Simulation summary

r2SCAN gives Sc4TiO8 (#12) (-0.75% biaxial strain in the (010) plane) a lowest q = 0 optical phonon frequency ν_opt (minus sign if imaginary) of -207.8 cm-1, a direction-averaged optical dielectric constant of 4.474 and a static refractive index n(0) averaged over directions of 2.115.

r2SCAN with HSE06 band edges predicts that the La(In) defect in cubic diindium trioxide (site 24d at 0.28 0 0.25) has a (0/+1) level relative to the valence band maximum of 0.51 eV and a (0/+1) level's depth below the conduction band minimum of 2.09 eV.

r2SCAN gives Ba3CaSn2O6 (#164) a barium 5p occupation number per atom of 5.9, an occupied Ba 5p band centre relative to the VBM of -12.02 eV, a tin 5s occupation number per atom of 1.3, an occupied Sn 5s band centre relative to the VBM of -4.84 eV, a tin 5p occupation number per atom of 1.5 and an occupied Sn 5p band centre relative to the VBM of -2.54 eV.

r2SCAN gives Sc2Ge (Cmcm) (no spin) a ΔHf of -0.73 eV/atom.

r2SCAN gives Cu7Ag (#123) a copper 3d density of states at the Fermi energy per eV per copper atom of 0.099 and a silver 4d density of states at the Fermi energy per eV per silver atom of 0.059.

r2SCAN predicts that Sc2NiZn16 (#160) has a C11 of 173 GPa, a C12 of 71.5 GPa, a C13 of 60.3 GPa, a C33 of 185 GPa, a C44 of 46.5 GPa and a C14 of -4.2 GPa.

r2SCAN+rVV10 gives SrPdBi2 (#129) a Bader volume averaged over Sr sites of 19.6 Å³, a Bader volume averaged over Pd sites of 22.0 Å³ and a Bader volume averaged over Bi sites of 35.5 Å³.

r2SCAN predicts that Mg2CoGe2 (C2/m) has a ΔHf of -0.18 eV/atom.

r2SCAN predicts that V3Sb4 (#12) has a C44 of 54.1 GPa, a C55 of 49.4 GPa, a C66 of 61.4 GPa, a C15 of -24.4 GPa, a C25 of 5.3 GPa and a C35 of -15.5 GPa.

HSE06 predicts that the (Ti(Hf)–V(Si)) defect complex in HfSiO4 (hafnium(IV) silicate) (#141) (remark: Ti_Hf–v_Si can rearrange into a lower defect) has a metastable (-2/-1) level relative to the valence band maximum of 3.19 eV, a metastable (-2/-1) level's depth below the conduction band minimum of 4.05 eV, a metastable (-3/-2) level relative to the valence band maximum of 2.63 eV and a metastable (-3/-2) level's depth below the conduction band minimum of 4.61 eV.

r2SCAN with HSE06 band edges gives the Li(Mg) defect in Mg4ZrN4 (#2) (site 2i at 0.24 1.0 0.08) (remark: further charges may be stable) an emission FWHM at 300 K for electron capture in charge state 0 of 0.49 eV.

r2SCAN gives a Nb5Si3/Ge (111) stack an interfacial energy per unit area (γ_int) of 1.18 J/m2.

r2SCAN+rVV10 gives K2CdBrCl3 (#71) a nearest-neighbour Cd–Cl distance of 2.58 angstrom, a nearest-neighbour Cd–Br distance of 2.70 angstrom and a nearest-neighbour K–Cl distance of 3.02 angstrom.

HSE06+SOC gives electron carriers in Sb2Te3 (diantimony tritelluride) (#12) an absolute Seebeck coefficient S(T = 900 K) at doping level N = 1e+18 cm⁻³ of -81 μV K⁻¹, an absolute Seebeck coefficient S(T = 900 K) at doping level N = 1e+19 cm⁻³ of -240 μV K⁻¹, an absolute Seebeck coefficient S(T = 900 K) at doping level N = 1e+20 cm⁻³ of -176 μV K⁻¹ and an absolute Seebeck coefficient S(T = 900 K) at doping level N = 1e+21 cm⁻³ of -61 μV K⁻¹.

r2SCAN+U predicts that CaCuMg30O32 (#123) has an average net Bader charge per Ca atom of 1.48 e, an average net Bader charge per Cu atom of 1.18 e, an average net Bader charge per Mg atom of 1.74 e and an average net Bader charge per O atom of -1.72 e.

r2SCAN+rVV10 predicts that KMgAs (#129) (at 600 K) has a median vg of heat-carrying phonons along the direction of lowest κ of 1.3 km/s and a τ_median of heat carriers along the axis of smallest κ of 4.0 ps.

r2SCAN+rVV10 shifted to the HSE06 gap predicts that Pb2AcPaS6 (R3) has an index of refraction at 589 nm for light polarized perpendicular to the c-axis of 2.78 and an index of refraction for c-polarized light (589 nm) of 2.70.

r2SCAN, with independent particles predicts that BaMgSi (#129) (gap: HSE06) has a thickness needed to block 193 nm light to OD 3 of 64 nm, a 193 nm refractive index (RI) of the film of 0.72 and a film k at 193 nm of 1.82.

r2SCAN predicts that ZnPdScF7 (#1) has a ΔHf of -2.81 eV/atom.

r2SCAN predicts that TlIO4 (thallium metaperiodate) (#88) has a nearest-neighbour I–O distance of 1.78 angstrom and a nearest-neighbour Tl–O distance of 2.85 angstrom.

r2SCAN gives PbAl2GeO6 (C2/c) a hole effective mass along [010] of 5.0 m₀, a mh* at 14° from [101] of 5.6 m₀ and a mh* at 16° from [10−1] of 9.1 m₀.

HSE06 predicts that CsRb2Pb2F7 (C2/m) has a computed smallest direct band-gap energy Eg,dir of 4.73 eV, a computed fundamental gap including spin–orbit effects of 3.85 eV and a computed smallest same-k valence-to-conduction gap with SOC of 3.85 eV.

r2SCAN+rVV10 predicts that C8H4ClNO2Te (#14) has an electric field gradient (EFG) Vzz at nitrogen nuclei of -11.4 ×10²¹ V/m², a ηQ(N) of 0.23, a N quadrupolar coupling constant CQ (absolute value) of 5.64 MHz, a highest nuclear quadrupole resonance frequency of nitrogen of 4.55 MHz, an electric field gradient (EFG) Vzz at tellurium nuclei of 81.6 ×10²¹ V/m² and a ηQ(Te) of 0.70.

r2SCAN gives TaRhPd (#107) an electric field gradient (EFG) Vzz at tantalum nuclei of 4.83 ×10²¹ V/m², a ηQ(Ta) of 0.00, a Ta quadrupolar coupling constant CQ (absolute value) of 370 MHz, a highest nuclear quadrupole resonance frequency of tantalum of 79.3 MHz, an electric field gradient (EFG) Vzz at rhodium nuclei of -14.8 ×10²¹ V/m² and a ηQ(Rh) of 0.00.

r2SCAN gives YPdAg (#63) a wavelength of the dip in R(λ) of 460 nm and a reflectance at the dip of 33 %.

r2SCAN predicts that La4Si2Sb (#122) has a wavelength of the dip in R(λ) of 580 nm and a reflectance at the dip of 40 %.

r2SCAN gives Sr2MgSbO6 (#225) an antimony 5s occupation number per atom of 0.6, a band center ε_5s − EF of occupied Sb states of -7.40 eV, an antimony 5p occupation number per atom of 1.0, a band center ε_5p − EF of occupied Sb states of -4.23 eV, an oxygen 2p occupation number per atom of 5.2 and a band center ε_2p − EF of occupied O states of -1.86 eV.

r2SCAN predicts that Ba2AlF7 (#15) has an Al quadrupolar coupling constant CQ (absolute value) of 3.18 MHz and a highest nuclear quadrupole resonance frequency of aluminum of 0.919 MHz.

r2SCAN predicts that Ca2CdIrO6 (#148) has a m*_DOS (electrons) of 3.3 m₀, an electron effective density of states (Nc) at 300 K of 1.5e+20 cm⁻³, an energy of the next same-spin conduction band above the lowest conduction band of 0.13 eV, a valence-band hole effective mass of 2.0 m₀, a hole DOS mass mdh of 1.9 m₀ and a valence-band effective DOS at 300 K of 6.5e+19 cm⁻³.

r2SCAN+rVV10 predicts that Te2O3F3 (#148) has a computed energy band gap of 2.94 eV.

r2SCAN+rVV10 gives the (010) face of Au3AsSe4 (#31) a surface energy γ of 0.18 J/m2.

r2SCAN+rVV10 predicts that La3N2Br3 (#63) has a VB1–VB2 splitting of 0.00 eV.